DFT results

With r2SCAN+rVV10, we obtain for NbBi2 [I4/mcm] a cell volume of 292.2 Å³ and a number of formula units Z of 4. Calculations on Cu2SiS2Se [#44] with DFT-r2SCAN yield a cell volume of 222.4 Å³, a number of atoms in the cell of 12 and a volume per atom of 18.53 Å³. Calculations on Cs2HfBr4I2 [#139] with DFT-PBEsol yield a cell volume (Z = 2) of 679.4 Å³. Calculations on Ge3Si2O9 [C2] with r2SCAN+rVV10 yield a cell volume (Z = 2) of 404.9 Å³ and a volume per atom of 14.46 Å³. Calculations on InAlNSb [#160] with SevenNet-0 (machine-learned potential) yield a cell volume (hexagonal axes, 12 atoms) of 264.5 Å³. Calculations on MgZn3Se4 [#121] with DFT-PBE yield a cell volume of 395.4 Å³, a number of formula units Z of 2 and a volume per atom of 24.71 Å³. Calculations on Cu2Si [#189] with r2SCAN+rVV10 yield a cell volume (9 atoms) of 107.4 Å³. With r2SCAN+D4, we obtain for As3PTeS4 [#2] a cell volume (Z = 2) of 489.1 Å³ and a volume per atom of 27.17 Å³. Calculations on Na2CdGe2Se6 [#9] with PBE0 yield a cell volume (44 atoms) of 1248 Å³ and a volume per atom of 28.36 Å³. Calculations on B1 sodium iodide with DFT-PBE yield a cell volume of 279.2 Å³ and a number of atoms in the cell of 8. Calculations on Sr2HfTiO6 [#87] with DFT-PBEsol yield a cell volume of 252.2 Å³, a number of formula units Z of 2 and a volume per atom of 12.61 Å³. With SevenNet-l3i5 (machine-learned potential), we obtain for Ta2WMoP4 [#156] a cell volume (8 atoms) of 122.7 Å³ and a volume per atom of 15.33 Å³. Calculations on Cd7S5Te2 [#160] with DFT-PBEsol yield a cell volume (hexagonal axes) of 1141 Å³, a number of formula units Z of 3 and a volume per atom of 27.18 Å³. With DFT-PBEsol, we obtain for Sr2VS4 [#139] a cell volume of 304.6 Å³ and a number of atoms in the cell of 14. Calculations on GaAlN2 [#156] with SevenNet-0 (machine-learned potential) yield a cell volume (4 atoms) of 44.65 Å³. Calculations on SrCaZr2O6 [#123] with DFT-PBEsol yield a cell volume of 139.6 Å³ and a number of formula units Z of 1. Calculations on LuSi [Cmcm] with revPBE+D3 yield a cell volume of 152.7 Å³ and a number of atoms in the cell of 8. With HSEsol, we obtain for ZnRh2 [#227] a cell volume (Z = 8) of 350.8 Å³ and a volume per atom of 14.62 Å³. Calculations on SrPd [#63] with DFT-r2SCAN yield a cell volume of 218.0 Å³ and a number of atoms in the cell of 8. Calculations on spinel sodium tungstate with MS2 yield a cell volume of 750.4 Å³, a number of formula units Z of 8 and a volume per atom of 13.40 Å³. Calculations on calcite-type zinc carbonate with PET-MAD-S 1.6 (machine-learned potential) yield a cell volume (hexagonal axes) of 280.1 Å³, a number of atoms in the cell of 30 and a volume per atom of 9.338 Å³. Calculations on CsK2Na [#123] with DFT-PBE yield a cell volume of 294.2 Å³ and a number of formula units Z of 1. With DFT-PBEsol, we obtain for MgHg2Te3 [I-4m2] a cell volume (12 atoms) of 410.2 Å³. Calculations on PbRu2O6 [#162] with DFT-r2SCAN yield a cell volume (Z = 1) of 121.7 Å³. Calculations on RbCdYCl6 [#149] with DFT-PBEsol yield a cell volume (Z = 1) of 289.0 Å³. With MACE-MPA-0 (machine-learned potential), we obtain for Zn6SSeTe4 [#156] a cell volume of 327.1 Å³ and a number of atoms in the cell of 12. Calculations on Nb2MoS8 [C2/m] with DFT-PBEsol yield a cell volume of 545.0 Å³ and a number of formula units Z of 2. With PET-OMat-S (machine-learned potential), we obtain for Li2VTe2 [#115] a cell volume (5 atoms) of 133.4 Å³ and a volume per atom of 26.69 Å³. With PET-OMat-S (machine-learned potential), we obtain for Ga2NP [#156] a cell volume (4 atoms) of 64.50 Å³. Calculations on MgZnO2 [#5] with DFT-PBEsol yield a cell volume of 284.6 Å³, a number of formula units Z of 6 and a volume per atom of 11.86 Å³. With DFT-r2SCAN, we obtain for SrLa3SbSe4 [Pnma] a cell volume of 1107 Å³ and a number of atoms in the cell of 36. With DFT (LDA), we obtain for delafossite cuprous aluminate [#166] a cell volume (hexagonal axes) of 115.0 Å³ and a number of atoms in the cell of 12.